Simulation summary

formula, space group, system, theory, remark, result
ZnInON, Pca21, -, r2SCAN+rVV10, -, net moment 0.00 μB per atom
Ga2Se2Te, R-3m, -, r2SCAN+rVV10, -, lowest optical phonon at the zone centre (negative if imaginary) -50.61 cm⁻¹
Sr5As4, "Cmce, orthorhombic", -, HSE06+SOC, -, undoped carriers of each sign (600 K) 1.1e+16 per cm³; undoped carriers of each sign (900 K) 5.7e+17 per cm³
Cu3AsS3, "C2/c, monoclinic", -, r2SCAN shifted to the HSE06 gap, -, computed onset above band gap 0.40 eV; onset of direct absorption at 10 per μm 2.48 eV; direct absorption at 589 nm 0.00 per μm; efficiency of an ideal solar cell 0.5 μm thick by direct absorption 14.9 %
Al4La3Si6, "P-3m1, trigonal", -, DFT-r2SCAN, -, unscreened plasma energy of free electrons 3.70 eV; least unscreened plasma energy over polarisations 1.05 eV; lowest plasmon 14.39 eV; sunlight absorbed by an opaque piece 49 %; daylight through a 10 nm film 27 %; width of hyperbolic range 0.05 eV
NiCoTiHf, "Amm2, orthorhombic", -, r2SCAN+rVV10, -, volume 14.4 Å³ per atom
Zr3HfO8, "P1, triclinic", "O vacancy (V_O) diffusion, ion charge: -2, path: the easiest", HSE06 on a learned potential's paths, -, migration barrier 0.59 eV
Pr2O2Se, P-3m1, -, r2SCAN shifted to the HSE06 gap, 4f levels left out, onset of direct absorption at 1 per μm 4.08 eV; computed onset above band gap 0.93 eV; onset of direct absorption at 10 per μm 4.52 eV; direct absorption at 589 nm 0.00 per μm; efficiency of an ideal solar cell 0.5 μm thick by direct absorption 0.0 %
(101) Co2GeAs3 surface, "P2_1, monoclinic", -, DFT-r2SCAN, -, surface energy 1.28 J/m²
PbCaRb2Cl6, "P2_1/c, monoclinic", -, r2SCAN+rVV10, -, mean electron mass 1.20 electron masses
orthorhombic Zr3AlN(010) on a hexagonal CaIn2P2(0001) substrate, -, -, r2SCAN+rVV10, this method failed a lab check: work of separation, work of separation 2.82 J/m²
Ru3MoTaTi, "P3m1, trigonal", -, DFT-PBEsol, -, energy of formation -0.23 eV per atom
amorphous Sn63Zn37 oxide, -, -, r2SCAN+rVV10, a learned potential made the glass, density 6.304 g/cm³; Young's modulus 117.119 GPa; mean coordination of the cations 5.355; mean bond length 2.049 Å; formation energy -1.707 eV/atom
V2Ga, I4/mmm, -, PET-OMAD-S (machine-learned potential), -, volume 13.5 Å³ per atom
SnCuPd2, "Fm-3m, cubic", pressure: 4 GPa, PET-OMat-S (machine-learned potential), -, enthalpy relative to the P4/mmm structure -17.09 meV/atom
Al4NiCa, "Cmcm, orthorhombic", -, DFT-r2SCAN, -, mean Bader basin volume (Ca) 13.2 Å³; mean Bader basin volume (Ni) 28.6 Å³; mean Bader basin volume (Al) 15.7 Å³